Simulation summary

r²SCAN+rVV10 shifted to the HSE06 gap predicts that C10H10BCl2F4Mo in Pmmn, orthorhombic has a RI (long-wavelength limit) of 1.82, a high-frequency dielectric constant of 3.30, a refractive index n (λ = 589 nm) of 1.86, a Δn (long-wavelength limit) of 0.106, a birefringence Δn at 589 nm of 0.115 and a photon energy at which the direct absorption coefficient reaches 1 μm⁻¹ of 2.73 eV.
PBEsol+DMFT at 600 K, paramagnetic predicts that MnSi2B2O8 in P2_1/c, monoclinic (double counting: following, bands: pbesol, kelvin: 600) has a paramagnetic DFT+DMFT gap of 6.4 eV, a largest screened local moment along one axis from paramagnetic DMFT of 4.90 μ_B and a largest single-axis instantaneous local moment from dynamical mean-field theory of 4.91 μ_B.
r2SCAN predicts that Al2LiSbO6 in R3, rhombohedral has an E_f of -2.52 eV/atom.
r²SCAN+U gives Mn4FeO8 in C2/m a b-axis electron effective mass of 0.40 m0, an electron effective mass along a direction 2° from [001] of 1.5 m0 and a m_e* at 2° from the (100) plane normal of 22 m0.
r2SCAN gives Pd4ScSr2Ge3 in P-4m2, tetragonal a bulk modulus of 90 GPa.
HSE06 gives germanium at the zirconium position (Ge_{Zr}) in a-ZrO2 (remark: this method failed its lab check; a learned potential made the glass; the carrier often lies away from the defect) a σ of ε(+1/0) − E_VBM over sites of 0.12 eV.
r2SCAN gives FeThAsN in P4/nmm, tetragonal a Pugh ratio (K/G) of 1.82, a longitudinal sound velocity v_L of 4.26 km/s, a transverse wave speed c_T of 2.40 km/s, a mean sound velocity v_m of 2.67 km/s, a characteristic Debye temperature Θ of 303 K and a κ_L,min of 0.73 W/(m·K).
r²SCAN+U predicts that MgFeP2O7 in P-1 has a maximum spin moment within an atomic sphere of 3.37 μ_B.